{"formula": "Mg2NiCu", "sg": "P4/mmm", "xc": "r²SCAN+rVV10", "V/N [Å3/atom]": 14}
{"formula": "ZrTa2C3", "sg": "Immm", "xc": "HSE", "V/N [Å3/atom]": 12}